DFT results

crystal & space group & case & theory & Sommerfeld parameter γ [mJ/(mol K²)] \\
\hline
Ca$_3$PtPd$_8$ & R$\bar{3}$m, rhombohedral & - & PBEsol+DMFT & 24.56 \\
TiAuGa & P-6m2 & - & PBEsol+DMFT & 7.092 \\
TiTaNbIr & F$\bar{4}$3m, cubic & -1.5% (001) biaxial strain & PBEsol+DMFT & 8.068 \\
Ta3NbW2Ru2 & Pmm2 & - & PBEsol+DMFT & 7.368 \\
MnBSi & P2$_1$/m, monoclinic & - & PBEsol+DMFT & 1.467 \\
Nb$_2$Pt & I4/mcm, tetragonal & - & PBEsol+DMFT & 7.530 \\
TiAu$_4$ & I4/m, tetragonal & - & PBEsol+DMFT & 8.200 \\
ZrIrCo$_4$ & F$\bar{4}$3m, cubic & uniaxial [001] strain of +1.5% & PBEsol+DMFT & 94.68 \\
V$_2$CN & Amm2, orthorhombic & in the Ta$_2$CN lattice & PBEsol+DMFT & 6.412 \\
MnGaAl$_3$ & Imma, orthorhombic & +0.75% (001) biaxial strain & PBEsol+DMFT & 11.950 \\
T′-La2CuO4 & I4/mmm & +1.6% biaxial strain in the (100) plane & PBEsol+DMFT & 2.499 \\
CoNiAs & Pnma, orthorhombic & - & PBEsol+DMFT & 2.871 \\
TiMo$_5$IrAg & Pmm2, orthorhombic & - & PBEsol+DMFT & 26.024 \\
Co$_2$CuSn$_4$ & R$\bar{3}$m, rhombohedral & - & PBEsol+DMFT & 11.214 \\
cubic LaTiO3 & Pm-3m & at 8 GPa & PBEsol+DMFT & 6.130 \\
ScCo2Sn & Fm-3m & at 20 GPa & PBEsol+DMFT & 26.764 \\